Simulation summary

formula & space group & case & method & remark & result \\
\hline
C$_{11}$H$_{11}$F$_{2}$NO$_{3}$ & P2$_{1}$ & - & r2SCAN+rVV10 & - & electron density-of-states effective mass 8.4 m₀; effective density of states at the conduction band edge at 300 K 6.1e+20 per cm³; CB1–CB2 separation 0.00 eV; effective mass (holes) 4.6 m₀; hole DOS mass m$_{dh}$ 7.8 m₀; effective valence band density of states (300 K) 5.5e+20 per cm³ \\
Sc5Mg2NiPd2 & P4/mbm & - & r2SCAN & - & Pd quadrupolar coupling constant C$_{Q}$ (absolute value) 105 MHz; maximum palladium nuclear quadrupole resonance (NQR) frequency 28.2 MHz \\
Ge–Ge$_{0.65625}$Si$_{0.34375}$ heterointerface on a (001) Si substrate & - & - & HSE06 with spin–orbit coupling & - & conduction band offset ΔE$_{c}$ (positive if lower in Ge) -0.156 eV; valence band offset ΔE$_{v}$ (positive if lower in Ge0.65625Si0.34375) 0.369 eV; computed energy gap of Ge 0.455 eV; computed energy gap of Ge0.65625Si0.34375 0.668 eV \\
La$_{2}$Cu$_{2}$Ag & Cmmm & - & r2SCAN & - & CIE L* 80; a* 3; CIELAB b* 16; chroma (C*$_{ab}$) 16 \\
Y$_{6}$MnBr$_{10}$ & P$\bar{1}$ & - & r2SCAN+rVV10 & - & electron effective mass along a direction 13° from [1$\bar{1}$0] 6.7 m₀; electron effective mass along a direction 18° from [11$\bar{1}$] 8.2 m₀; electron effective mass along a direction 19° from [111] 45 m₀ \\
Na$_{2}$MgSi$_{5}$O$_{12}$ pyroxene & - & - & r2SCAN & - & formation energy relative to the convex hull 13 meV atom⁻¹; crystal binding energy relative to isolated atoms 5.95 eV per atom; density 3.29 g cm⁻³ \\
C$_{4}$H$_{11}$NO$_{2}$Te & Pmn2$_{1}$ & under 6 GPa & PET-OMAD-S+D3(BJ) (machine-learned potential) & without LO-TO splitting & highest-frequency Γ mode without LO–TO splitting 3190 cm-1 \\
WRe3S6Te2 & P3m1 & - & r2SCAN & - & mean density of states in a window of roughly ±0.4 eV centred on E$_{F}$ 0.495 states/eV per atom; near-E$_{F}$ spin polarization 19.03 %; maximum local spin moment 0.568 μ_B \\
InGa$_{3}$N$_{4}$ & P3m1 & - & r2SCAN with spin–orbit coupling & The undoped crystal's own electrons and holes change the coefficient by 10 μV/K or more up to 10¹⁸ per cm³ at 900 K, and the second set's often at heavier doping and lower temperature too. Those values hang on the gap, and on giving electrons and holes the same relaxation time. r2SCAN usually makes a gap too narrow. HSE06 gives these bands a gap of 1.85 eV & intrinsic carrier density at 600 K 1.2e+15 per cm³; intrinsic carrier density at 900 K 6.7e+16 per cm³ \\
Sr4BiAsO & I4mm & - & r2SCAN+rVV10 & - & stiffness matrix element C$_{11}$ 92.7 GPa; stiffness matrix element C$_{12}$ 25.4 GPa; stiffness matrix element C$_{13}$ 23.2 GPa; stiffness matrix element C$_{33}$ 75.4 GPa; stiffness matrix element C$_{44}$ 27.6 GPa; stiffness matrix element C$_{66}$ 34.5 GPa \\
K$_{2}$Ag$_{4}$S$_{3}$ & C2/m & - & r2SCAN & - & phonon contribution to the Helmholtz free energy (T = 50 K) 21 meV atom⁻¹; phonon contribution to the Helmholtz free energy (T = 100 K) 14 meV atom⁻¹; phonon contribution to the Helmholtz free energy (T = 200 K) -14 meV atom⁻¹; phonon contribution to the Helmholtz free energy (T = 298 K) -54 meV atom⁻¹; phonon contribution to the Helmholtz free energy (T = 600 K) -219 meV atom⁻¹; phonon contribution to the Helmholtz free energy (T = 1000 K) -498 meV atom⁻¹ \\
C$_{12}$H$_{10}$Cl$_{2}$N$_{2}$ & P2$_{1}$/c & - & r2SCAN+rVV10 & - & enthalpy of formation -0.06 eV per atom \\